Simulation summary

At the DFT-r2SCAN level, YZnSi (space group P6̄m2) shows an Y 4d contribution to N(E_F) in states per eV per Y atom of 0.85, a Zn 3d contribution to N(E_F) in states per eV per Zn atom of 0.017 and a Si 3p contribution to N(E_F) in states per eV per Si atom of 0.12.

According to r2SCAN+rVV10, amorphous Al83Lu12Si5 oxide (remark: a learned potential made the glass) has a specific heat capacity in the harmonic approximation at 500 K of 0.761 kJ/(kg K) and a specific heat capacity in the harmonic approximation at 600 K of 0.800 kJ/(kg K).

At the HSE06 with spin–orbit coupling level, conduction-band electrons in NbOBr₃ (space group P4̄2₁m) (remark: The electrons are so heavy that they may hop rather than move in bands, which the calculation assumes) shows a (PF/τ)_max (300 K) of 5.0 ×10¹⁰ W/(m K² s), a (PF/τ)_max (600 K) of 8.0 ×10¹⁰ W/(m K² s) and a (PF/τ)_max (900 K) of 11 ×10¹⁰ W/(m K² s).

At the BEEF-vdW level, the (010) facet of MgMnZn₆ (space group Amm2) (12.4 Å film) (remark: doubtful: it includes the strain energy of another functional's geometry) shows an E_surf of 0.82 J/m2.